Calculated properties

Formula  Space group  Functional  Remark  Magnetic moment per formula unit [μB]
CrNb2CN2  P-3m1, No. 164  r2SCAN  another spin order may be lower  2.86
braunite Mn7SiO12  -  MS2  -  3.0
L21 VCo2Al  -  r2SCAN  -  2.00
Ba4Sr2Bi2O11  I4/m, No. 87  r2SCAN  -  0.00
Ti2AsTe2  R-3m, No. 166  PBE  -  0.00
NiAgC4N4  Cmcm, No. 63  rVV10  other calculations of this phase find no net moment  1.0
Lu3CdN  Pm-3m  r2SCAN  -  0.00
LiGeB6  Cmce, No. 64  r2SCAN+rVV10  -  0.00
VWO4  Pc, No. 7  PBE  -  1.01
WSbO5  P2_1/c, No. 14  r2SCAN+rVV10  -  0.00
BaZr4S8  R-3m, No. 166  r2SCAN  -  0.00
CaCd2P2  P-3m1, No. 164  r2SCAN+rVV10  -  0.00
Ni2PtAu  P4/nmm, No. 129  r2SCAN  -  1.9
Fe2CoAlC  P4/mmm, No. 123  rev-vdW-DF2+SOC  other calculations of this phase find no net moment  1.53
Cs2MgSnTe4  I-42m, No. 121  r2SCAN+rVV10  -  0.00
NiBr3  R-3  PBE  -  1.0
CoPtPdNi  P4mm, No. 99  PBE  another spin order may be lower  3.27
CaY3H6  P-3m1, No. 164  PBE  -  0.00
VF3  R-3c, No. 167  LDA  -  2.0
Ce2AgAuSi2  P3m1  mBEEF  doubtful: the run may have ended in a false, metastable or unconverged electronic or spin state; another spin order may be lower  2.08
NdRh3B2  P6/mmm, No. 191  r2SCAN  4f moments left out  0.00
Li2Ba2MoO6  R-3m  r2SCAN  -  0.00
VSnTe4  P2/m, No. 10  PBE+D3(BJ)  another spin order may be lower  0.86
W2CoAl5  P4/mmm  PBE  another spin order may be lower  1.63